Computed values

formula; space group; case; theory; result
Ag1 Bi1 S2; Pnma; neutral S vacancy; r2SCAN+rVV10; change of the net moment by a vacancy 0.00 μB
Cd1 Li2 P2 Zn1; R3m; -; HSE06; calculated band gap 1.8 eV
Ag2 Zn1 Zr3; P4/mmm; -; r²SCAN; "permittivity at 633 nm (ε1) -4.4; permittivity at 633 nm (ε2) 17"
I4/mmm Bi2O2Te(112) on Cmc21 Si2N2O(100); -; -; r2SCAN+rVV10; shortest distance across 2.15 Å
Li2RuBr6; R-3; -; PBEsol+DMFT; "largest lasting moment of a d shell in the paramagnet 1.745 μB; largest instantaneous moment of a d shell 2.143 μB"
BaMg2O3; Immm; -; the RPA on formation and cohesion (on r2SCAN's orbitals); "formation energy by the RPA -2.93 eV per atom; cohesive energy by the RPA 4.92 eV per atom"
Ga1 P1; -; Na interstitial migration, zinc-blende, +1 charge state; r²SCAN; migration barrier (in all three dimensions) 1.13 eV
Ba1 Ca3 Pt1; I4mm; -; r2SCAN+rVV10; states at Fermi level with spin-orbit coupling 0.41 per eV per atom